First-principles data

HSE06+BSE predicts that RbCdYF6 (#149) (on the lattice of RbCdBiF6) has a binding energy of the lowest direct exciton of 2.134 eV, an energy of the lowest bright exciton of 5.017 eV and a refractive index at 589 nm with excitons of 1.488.
r2SCAN+D3(BJ) predicts that LiHgBr3 (C2/m) has a lowest optical phonon at the zone centre (negative if imaginary) of 11.39 cm⁻¹.
r2SCAN+rVV10 and r2SCAN gives MgGaAlTe4 (I-4) a largest longitudinal e of 0.11 C/m², a largest longitudinal d of 2.3 pC/N, a largest shear d of 5.7 pC/N, a size of hydrostatic d of 0.0 pC/N, a largest longitudinal g of 27.5 mV m/N and a largest thickness coupling k2 of 0.2 %.
DFT-r2SCAN gives LiCa2RuO6 (#14) a site moments (Ru) of 0.56 μB.
HSE06+D3(BJ) gives TiSn2S3Se3 (P3m1) a lowest optical phonon at the zone centre (negative if imaginary) of 25.86 cm⁻¹.
rVV10 gives a freestanding sheet of gallium(I) chloride (GaCl) (#12) (2 layers) a cleavage energy of 0.27 J/m².
r2SCAN with HSE06 band edges gives a Mo-on-Mg antisite (MoMg) in beta-magnesium molybdate (site 4i at 0.2 0 0.36) an emission width at 300 K (electron capture at charge +2) of 0.58 eV.
DFT-r2SCAN gives Pd6CuZn2 (#69) a quadrupole coupling size (Zn) of 2.30 MHz and a highest NQR line (Zn) of 0.682 MHz.